{"formula": "α-cesium chloride", "xc": "DFT (LDA)", "unit-cell volume [Å³]": 62.48, "number of atoms in the cell": 2, "volume per atom [Å³]": 31.24}
{"formula": "As₂GaIn₅Sb₄", "sg": "P3m1", "xc": "HISS+SOC", "unit cell volume [Å³]": 375.0, "number of formula units Z": 1, "volume per atom [Å³]": 31.25}
{"formula": "Mo₂Nb₄W₃", "sg": "P3̄m1", "xc": "MS1", "unit-cell volume [Å³]": 148.4, "number of atoms in the cell": 9}
{"formula": "As₅BGa₂In₂", "sg": "I4̄m2", "xc": "DFT-HSE06", "unit cell volume (20 atoms) [Å³]": 457.0, "volume per atom [Å³]": 22.85}
{"formula": "ZnI₂ (zinc iodide)", "sg": "P4₂/nmc", "xc": "r²SCAN+D3(BJ)", "unit-cell volume [Å³]": 216.7, "number of atoms in the cell": 6}
{"formula": "Hf₃N₂Sc", "sg": "P3̄m1", "xc": "DFT-r2SCAN", "unit cell volume (Z = 2) [Å³]": 187.3, "volume per atom [Å³]": 15.61}
{"formula": "NbSi₄Ti", "sg": "F222", "xc": "SevenNet-l3i5 (machine-learned potential)", "unit cell volume [Å³]": 347.9, "number of formula units Z": 4}
{"formula": "Co₃Nb₂Si Laves phase", "xc": "DFT-r2SCAN", "cell volume (12 atoms) [Å³]": 151.2, "volume per atom [Å³]": 12.60}
{"formula": "Co₄NiTi₃", "sg": "Im3̄m", "xc": "PET-OMat-S (machine-learned potential)", "unit cell volume [Å³]": 197.3, "number of atoms in the cell": 16, "volume per atom [Å³]": 12.33}
{"formula": "HfOZr₄", "sg": "C2/c", "xc": "DFT-r2SCAN", "cell volume V (24 atoms) [Å³]": 473.5}
{"formula": "YPt", "sg": "Cmcm", "xc": "DFT-r2SCAN", "unit-cell volume [Å³]": 177.0, "number of formula units Z": 4}
{"formula": "TaSi", "sg": "Pnma", "xc": "DFT-PBEsol", "unit cell volume [Å³]": 120.5, "number of formula units Z": 4}
{"formula": "CoFe₄Pd", "sg": "Pm", "xc": "EAM (force field)", "remark": "doubtful: it relaxed to a cell whose proportions differ from the given one's by over 8%", "cell volume V [Å³]": 72.11, "number of formula units Z": 1}
{"formula": "CrPd₄", "sg": "I4/m", "xc": "DFT-PBEsol", "remark": "not the ground state", "unit cell volume (10 atoms) [Å³]": 142.9, "volume per atom [Å³]": 14.29}
{"formula": "IrIn6", "sg": "P4/mmm", "xc": "DFT-HSE06", "cell volume V (7 atoms) [Å³]": 168.3, "volume per atom [Å³]": 24.05}
{"formula": "RuSbZr", "sg": "F4̄3m", "xc": "PET-OMAD-S (machine-learned potential)", "unit cell volume [Å³]": 246.0, "number of formula units Z": 4}
{"formula": "Ag2ZnPbSe4", "sg": "I-4", "xc": "DFT-r2SCAN", "volume of the unit cell (16 atoms) [Å³]": 434.2}
{"formula": "In2TeSe", "sg": "Pmn21", "xc": "MACE-MPA-0 (machine-learned potential)", "unit cell volume (8 atoms) [Å³]": 254.1}
{"formula": "Ag₂AuSn", "sg": "P6̄m2", "xc": "DFT-r2SCAN", "volume of the unit cell (4 atoms) [Å³]": 78.13}
{"formula": "As₂Nb₃S₂", "sg": "P6₃/mmc", "xc": "DFT-r2SCAN", "volume of the conventional unit cell (Z = 2) [Å³]": 260.3}
{"formula": "MoRu₈", "sg": "I4/mmm", "xc": "MACE-MPA-0 (machine-learned potential)", "volume of the unit cell (18 atoms) [Å³]": 255.9}
{"formula": "Mo₂Si₈TiW", "sg": "P4/mmm", "xc": "DFT-PBEsol", "volume of the conventional unit cell [Å³]": 161.1, "number of atoms in the cell": 12}
{"formula": "Cu₄InSc", "sg": "F4̄3m", "xc": "HISS", "cell volume [Å³]": 352.6, "number of formula units Z": 4, "volume per atom [Å³]": 14.69}
{"formula": "TaTi3C4", "sg": "Pm-3m", "xc": "rVV10", "unit cell volume (8 atoms) [Å³]": 85.03}
{"formula": "Hg₂Pb₂Se₃Te", "sg": "R3m", "xc": "DFT-PBEsol", "cell volume (hexagonal axes) [Å³]": 830.9, "number of atoms in the cell": 24, "volume per atom [Å³]": 34.62}
{"formula": "La₃Ni₂S₆", "sg": "I4/mmm", "xc": "PET-MAD-S 1.6 (machine-learned potential)", "cell volume (22 atoms) [Å³]": 480.3}
{"formula": "AgBr₆LiNp", "sg": "P3̄1c", "xc": "r²SCAN+rVV10", "cell volume (Z = 2) [Å³]": 515.2}
{"formula": "AgAs₃Li₄Mn₂", "sg": "Pmm2", "xc": "DFT-r2SCAN", "unit cell volume (Z = 2) [Å³]": 341.8}
{"formula": "In₂Y", "sg": "Imma", "xc": "DFT-r2SCAN", "volume of the unit cell (12 atoms) [Å³]": 307.6}
{"formula": "Pb2GaNbO6", "sg": "P4/mmm", "xc": "PET-MAD-S 1.6 (machine-learned potential)", "cell volume [Å³]": 126.2, "number of atoms in the cell": 10}
{"formula": "AgInZr₂", "sg": "Pmmm", "xc": "PET-OMAD-S (machine-learned potential)", "volume of the unit cell [Å³]": 80.49, "number of atoms in the cell": 4}
{"formula": "Cs2NaSbCl6 double perovskite", "sg": "Fm-3m", "xc": "PET-MAD-S 1.6 (machine-learned potential)", "cell volume V [Å³]": 1254, "number of atoms in the cell": 40}